Sn7CdO8 in Amm2, No. 38, neutral Sn vacancy (site 5 of 5), 32-site supercell / r²SCAN+D3(BJ) / mean outward shift of the defect site's first shell of neighbours 0.154 Å / largest shift of a host atom 0.173 Å
Sc5FrTe8 in C2/m, No. 12 / r²SCAN+rVV10 / mean Bader charge (Fr) 0.80 e / mean Bader charge (Sc) 1.69 e / mean Bader charge (Te) -1.16 e
GeSc2S4 in C2/m, No. 12, in the GeIn2S4 lattice / r2SCAN meta-GGA / mean distance to the nearest neighbour 2.585 Å / mean distance from the Sc site to its 6 nearest neighbours 2.626 Å
ZnAgLa in C2/m, No. 12 / r2SCAN meta-GGA (remark: metallic, and in good metals electrons carry most of the heat) / bulk over shear modulus 3.81 / longitudinal sound speed 3.24 km/s / transverse sound speed 1.43 km/s / mean sound speed 1.61 km/s / Debye temperature 168 K / minimum lattice thermal conductivity 0.42 W/(m K)
LaCO3F in P-62m, No. 189 / r2SCAN meta-GGA / powder d 0.62 pm/V / largest d with pump and harmonic polarised alike 0.89 pm/V / Miller ratio 0.066 pm/V
scheelite NbLuO4 in I41/a, No. 88 / r2SCAN meta-GGA / electrons per atom (filled shells, O 2p) 4.9 / band centre from the valence band top (filled shells, O 2p) -2.26 eV
Pr2NCl3 in Ibam, No. 72 / r2SCAN meta-GGA (remark: has imaginary modes) / most imaginary phonon frequency -36 cm-1 / highest phonon frequency 618 cm-1
GaRuH6 in R-3, No. 148 / r2SCAN meta-GGA / density 4.607 g/cm³ / mean distance to the nearest neighbour 1.710 Å / lattice constant a 4.330 Å / lattice constant c 11.78 Å